Computed values

compound, space group, system, theory, remark, result
SrSi6N8, Imm2, -, r2SCAN, -, phonon entropy S_ph(50 K) 12 J/(mol K); phonon entropy S_ph(100 K) 40 J/(mol K); phonon entropy S_ph(200 K) 112 J/(mol K); phonon entropy S_ph(298 K) 184 J/(mol K); phonon entropy S_ph(600 K) 374 J/(mol K); phonon entropy S_ph(1000 K) 544 J/(mol K)
Ir4MgBa2Ge4, Cmcm, -, r2SCAN, -, convex hull distance ΔE_hull 0.0 meV/atom; cohesion energy 5.20 eV per atom; D(E_F) 0.40 per eV per atom; band-structure Sommerfeld coefficient γ_band 10.4 mJ/(mol K²); mass per unit volume 9.80 g cm⁻³; formation energy per atom including spin-orbit coupling -0.664 eV per atom
Cu2Pd5Hf, I4/mmm, -, r2SCAN, -, convex hull distance ΔE_hull 0.0 meV/atom; cohesion energy 4.85 eV per atom; D(E_F) 0.17 per eV per atom; band-structure Sommerfeld coefficient γ_band 3.20 mJ/(mol K²); mass per unit volume 11.97 g cm⁻³; formation energy per atom including spin-orbit coupling -0.512 eV per atom
Ba5Sb2O2, P4/mmm, -, "r2SCAN, harmonic", -, upper edge divided by lower edge of the lowest-frequency gap in the r2SCAN phonon spectrum (set to 1 without a gap) 1.06; r2SCAN zero-point vibrational energy 21.4 meV/atom; r²SCAN-calculated S_vib at 298 K 409.5 J/(mol K)
ZnBeGe2As4, I-4, -, r2SCAN, -, phonon entropy S_ph(50 K) 22.4 J/(mol K); phonon entropy S_ph(100 K) 74.4 J/(mol K); phonon entropy S_ph(200 K) 167.2 J/(mol K); phonon entropy S_ph(298 K) 234.4 J/(mol K); phonon entropy S_ph(600 K) 366.4 J/(mol K); phonon entropy S_ph(1000 K) 466.4 J/(mol K)
BaCaCoNaN, Imma, -, PBEsol+DMFT, -, Sommerfeld coefficient γ 9.855 mJ/(mol K²)
TaSr2O4, I4/mmm, -, r2SCAN, -, convex hull distance ΔE_hull 88 meV/atom; cohesion energy 6.34 eV per atom; D(E_F) 0.26 per eV per atom; band-structure Sommerfeld coefficient γ_band 4.27 mJ/(mol K²); mass per unit volume 6.85 g cm⁻³; formation energy per atom including spin-orbit coupling -3.063 eV per atom
La6GeS4, Cmcm, -, r2SCAN+rVV10, -, convex hull distance ΔE_hull 36 meV/atom; cohesion energy 5.76 eV per atom; D(E_F) 0.66 per eV per atom; band-structure Sommerfeld coefficient γ_band 17.1 mJ/(mol K²); mass per unit volume 5.71 g cm⁻³
Nb2Fe3Pt, P63/mmc, -, r2SCAN, -, convex hull distance ΔE_hull 74 meV/atom; cohesion energy 5.62 eV per atom; D(E_F) 1.11 per eV per atom; band-structure Sommerfeld coefficient γ_band 15.66 mJ/(mol K²); mass per unit volume 10.5 g cm⁻³; formation energy per atom including spin-orbit coupling -0.202 eV per atom
InRhHo4, F-43m, -, r2SCAN, -, convex hull distance ΔE_hull 0.0 meV/atom; D(E_F) 0.46 per eV per atom; band-structure Sommerfeld coefficient γ_band 6.54 mJ/(mol K²); mass per unit volume 9.45 g cm⁻³
ScB2C2, Pbam, -, r2SCAN, -, constant-volume heat capacity at 50 K 2.5 J/(mol K); constant-volume heat capacity at 100 K 15.5 J/(mol K); constant-volume heat capacity at 200 K 43.5 J/(mol K); constant-volume heat capacity at 298 K 65.5 J/(mol K); constant-volume heat capacity at 600 K 100.5 J/(mol K); constant-volume heat capacity at 1000 K 114.5 J/(mol K)
In7ZnAg4, P-3m1, -, r2SCAN, -, convex hull distance ΔE_hull 82 meV/atom; cohesion energy 2.46 eV per atom; D(E_F) 0.35 per eV per atom; band-structure Sommerfeld coefficient γ_band 9.8 mJ/(mol K²); mass per unit volume 8.35 g cm⁻³
GaInO3 II, -, -, PBEsol, -, entropy S at T = 298.15 K 96.80 J/(mol K)
AlZn2Zr2, P4/mbm, -, r2SCAN, -, convex hull distance ΔE_hull 41 meV/atom; cohesion energy 3.99 eV per atom; D(E_F) 0.56 per eV per atom; band-structure Sommerfeld coefficient γ_band 6.60 mJ/(mol K²); mass per unit volume 6.24 g cm⁻³
InPtTi, P-62m, -, PBEsol+DMFT, -, Sommerfeld coefficient γ 8.265 mJ/(mol K²)
Pb2Ru, I4/mcm, -, PBEsol+DMFT, -, Sommerfeld coefficient γ 6.984 mJ/(mol K²)
Al5P3Se3, Pmm2, -, r2SCAN, -, phonon entropy S_ph(50 K) 25 J/(mol K); phonon entropy S_ph(100 K) 81 J/(mol K); phonon entropy S_ph(200 K) 191 J/(mol K); phonon entropy S_ph(298 K) 278 J/(mol K); phonon entropy S_ph(600 K) 454 J/(mol K); phonon entropy S_ph(1000 K) 591 J/(mol K)
Ga3BP4, P-4m2, -, PBEsol, -, minimum optical phonon frequency ω_min at the Γ point (imaginary modes negative) 89.40 cm⁻¹; coefficient of linear expansion at 300 K averaged over the three principal axes 4.833 ×10⁻⁶ K⁻¹; mode-averaged Grüneisen parameter at T = 300 K 0.738; C_p(300 K) 166.24 J/(mol K); entropy S at T = 298.15 K 180.56 J/(mol K)
Hf9TaNb2O3, P-3m1, -, PBEsol+DMFT, -, Sommerfeld coefficient γ 21.38 mJ/(mol K²)
rock-salt SnAs, Fm-3m, -, r2SCAN, -, coefficient of linear expansion at 300 K averaged over the three principal axes 17.59 ×10⁻⁶ K⁻¹; mode-averaged Grüneisen parameter at T = 300 K 2.236; C_p(300 K) 50.96 J/(mol K); entropy S at T = 298.15 K 85.02 J/(mol K)
Ag2ZnGa, Imm2, -, r2SCAN, -, convex hull distance ΔE_hull 30 meV/atom; cohesion energy 2.52 eV per atom; D(E_F) 0.25 per eV per atom; band-structure Sommerfeld coefficient γ_band 2.36 mJ/(mol K²); mass per unit volume 8.97 g cm⁻³
LaCu2Sb2, Cmcm, -, r2SCAN, -, convex hull distance ΔE_hull 53 meV/atom; cohesion energy 3.98 eV per atom; D(E_F) 0.25 per eV per atom; band-structure Sommerfeld coefficient γ_band 3.00 mJ/(mol K²); mass per unit volume 7.54 g cm⁻³; formation energy per atom including spin-orbit coupling -0.615 eV per atom
Au7Ag2Pd2, Immm, -, r2SCAN, -, convex hull distance ΔE_hull 77 meV/atom; cohesion energy 3.47 eV per atom; D(E_F) 0.31 per eV per atom; band-structure Sommerfeld coefficient γ_band 7.9 mJ/(mol K²); mass per unit volume 15.28 g cm⁻³; formation energy per atom including spin-orbit coupling -0.018 eV per atom
Cr2N (dichromium nitride), P42/mnm, -, PBEsol+DMFT, -, Sommerfeld coefficient γ 15.354 mJ/(mol K²)
CdPbSrO2Br2, Cm, -, r2SCAN, -, phonon entropy S_ph(50 K) 48.3 J/(mol K); phonon entropy S_ph(100 K) 114.8 J/(mol K); phonon entropy S_ph(200 K) 205.8 J/(mol K); phonon entropy S_ph(298 K) 267.4 J/(mol K); phonon entropy S_ph(600 K) 383.6 J/(mol K); phonon entropy S_ph(1000 K) 471.1 J/(mol K)
GaCu, C2/m, -, r2SCAN, -, convex hull distance ΔE_hull 11 meV/atom; cohesion energy 3.47 eV per atom; D(E_F) 0.23 per eV per atom; band-structure Sommerfeld coefficient γ_band 1.10 mJ/(mol K²); mass per unit volume 7.96 g cm⁻³
Sr2RuNiSi2, P-4m2, -, PBEsol+DMFT, -, Sommerfeld coefficient γ 7.380 mJ/(mol K²)
Y4NCl6, Pbam, -, r2SCAN+rVV10, -, convex hull distance ΔE_hull 42 meV/atom; cohesion energy 5.09 eV per atom; D(E_F) 0.25 per eV per atom; band-structure Sommerfeld coefficient γ_band 6.4 mJ/(mol K²); mass per unit volume 3.41 g cm⁻³
YPdGa, Pnma, -, r2SCAN, -, phonon entropy S_ph(50 K) 14.7 J/(mol K); phonon entropy S_ph(100 K) 44.7 J/(mol K); phonon entropy S_ph(200 K) 88.8 J/(mol K); phonon entropy S_ph(298 K) 117.3 J/(mol K); phonon entropy S_ph(600 K) 168.6 J/(mol K); phonon entropy S_ph(1000 K) 206.4 J/(mol K)
Ga2PdAgTi2, P-6m2, pressurized to 12 GPa, PBEsol+DMFT, -, Sommerfeld coefficient γ 12.036 mJ/(mol K²)
non-crystalline Fe62B29C9, -, -, r2SCAN, a learned potential made the glass, vibrational entropy at 300 K 2.53 k_B per atom; zero-point vibrational energy 60.8 meV/atom
Ti2SiAsTe2, P-4m2, -, PBEsol+DMFT, -, Sommerfeld coefficient γ 5.712 mJ/(mol K²)